{"formula": "Mg2AlNbO6", "sg": "R3, no. 146", "xc": "r2SCAN meta-GGA", "unit cell volume (hexagonal axes) [Å³]": 301.8, "number of atoms in the cell": 30, "volume per atom [Å³]": 10.06}
{"formula": "VPtGa", "sg": "F-43m, no. 216", "xc": "DFT (PBEsol)", "unit cell volume (Z = 4) [Å³]": 197.2}
{"formula": "ordered Ag2Sn0.5Si0.5S3", "sg": "Cm, no. 8", "xc": "HISS", "unit cell volume (24 atoms) [Å³]": 547.5}
{"formula": "cubic BP", "xc": "BLYP", "unit cell volume [Å³]": 97.06, "number of atoms in the cell": 8}